- Pd(111)–OsO₂(110) (rutile structure) interface: r2SCAN+rVV10 ideal work of separation 1.97 J m⁻², work of adhesion (limited to the metal's work of cohesion) 1.97 J m⁻², contact angle θ 88 deg, interfacial distance 1.71 angstrom